With r2SCAN+U, we obtain for LiMn$_{3}$O$_{4}$ (Cmmm) a net spin moment of 0.00 μ_B/atom.
Calculations on RuSnZn (I4/mmm) with DFT (r2SCAN) yield a mean Bader charge on ruthenium atoms of -0.66 e, a mean Bader charge on zinc atoms of 0.19 e and a mean Bader charge on tin atoms of 0.47 e.
With DFT (r2SCAN), we obtain for Ba5Al (C2/m) a worst-axis resistivity scaling figure of merit ρ$_{0}$ × λ of 64.9 ×10⁻¹⁶ Ω m² and a transport spin polarization P$_{t}$ of 7 %.
Calculations on Co2NiGa (Cmcm) with r2SCAN + spin-orbit coupling yield a m$_{L}$(Co) with spins along the c direction of 0.068 Bohr magnetons, a m$_{L}$(Ni) with spins along the c direction of 0.006 Bohr magnetons, an orbital contribution to the Co magnetic moment with spins oriented along the a axis of 0.058 Bohr magnetons and an orbital contribution to the Ni magnetic moment with spins oriented along the a axis of 0.001 Bohr magnetons.
Calculations on ordered Mg$_{1.25}$Cd$_{0.75}$C (P$\bar{4}$3m) with HISS yield a S-wave velocity of the polycrystalline material of 3.277 km/s and a θ$_{D}$^el of 450.7 K.
Calculations on Ni$_\text{Fe}$ in FeK$_{2}$O$_{4}$Tl (I$\bar{4}$) (1/4 substitution) with DFT (PBEsol) (remark: not the ground state; doubtful: the moment doesn't fit the electron count, so bands are partly filled on this k-mesh) yield a total magnetization of the cell of 17.9 Bohr magnetons and a maximum atom-resolved spin moment of 3.703 Bohr magnetons.
With DFT (r2SCAN), we obtain for O$_{9}$Sr$_{2}$Ta$_{5}$ (P4/mmm) a volume of 12.9 Å³ per atom.
With DFT (r2SCAN), we obtain for AgCu3F6 (C2/m) (remark: may be too low, without LO-TO splitting) a maximum phonon wavenumber of 487 cm^-1.
With r2SCAN with HSE06 band edges, we obtain for As vacancy in chalcopyrite BeSiAs2 (I-42d) a zero-phonon line energy E$_{ZPL}$ for capture of an electron by the defect with charge +1 of 1.02 eV, a lattice reorganization energy λ (e⁻ capture, initial q = +1) of 0.22 eV, a mean phonon energy ħω for electron capture at q = +1 of 33 meV, a Huang–Rhys factor S (lower bound, electron capture, q = +1) of 6.9, a classical NMP barrier (e⁻ capture, initial charge state +1) of 0.71 eV and a luminescence band maximum for radiative capture of an electron by the defect with charge +1 of 0.80 eV.
Calculations on Pd8Sn3Pb (Pm) (-1% uniaxial strain along [100]) with DFT (r2SCAN) yield a volume of 17.2 Å³ per atom.
With TASK, we obtain for AsISr$_{2}$ (R$\bar{3}$m) a theoretical E$_{g}$^dir of 2.831 eV.
Calculations on CuGePS (R3m) with DFT (r2SCAN) yield a C$_{11}$ of 150 GPa, a C$_{12}$ of 55.9 GPa, a C$_{13}$ of 46.3 GPa, a C$_{33}$ of 182 GPa, a C$_{44}$ of 43.8 GPa and a C$_{14}$ of -14.0 GPa.
Calculations on Cu$_{3}$NbO$_{4}$ (I$\bar{4}$2m) with r2SCAN + spin-orbit coupling (remark: The undoped crystal's own electrons and holes change the coefficient by 10 μV/K or more up to 10²¹ per cm³ at 300 K, up to 10²¹ at 600 K and up to 10²¹ at 900 K, and the second set's often at heavier doping and lower temperature too. Those values, of which some even have their sign reversed, hang on the overlap, and on giving electrons and holes the same relaxation time. r2SCAN can close a real gap. HSE06 gives these bands a gap of 1.35 eV) yield a thermoelectric power of the undoped crystal at 300 K of -39 μV K⁻¹, a thermoelectric power of the undoped crystal at 600 K of -71 μV K⁻¹ and a thermoelectric power of the undoped crystal at 900 K of -85 μV K⁻¹.
With r2SCAN shifted to the HSE06 gap, we obtain for F$_{6}$NbTl (R$\bar{3}$) a n$_{⊥c}$ (λ = 589 nm) of 1.62 and a refractive index along the c axis at 589 nm of 1.63.
Calculations on Mg4IrPd2 (R-3m) with DFT (r2SCAN) yield a bandwidth of hyperbolic dispersion of 0.00 eV and an average imaginary part of the interband relative permittivity (800–2500 nm) of 38.
With r2SCAN with HSE06 band edges, we obtain for Zr$_\text{Y}$ in M-O$_{4}$TaY (C2/c) (defect formation energy minimized over growth conditions) an E$_{f}$(q = +1, E$_{F}$ = E$_{VBM}$) of -3.85 eV, an E$_{f}$(q = 0, E$_{F}$ = E$_{VBM}$) of 0.87 eV and an E$_{f}$(q = -1, E$_{F}$ = E$_{VBM}$) of 6.38 eV.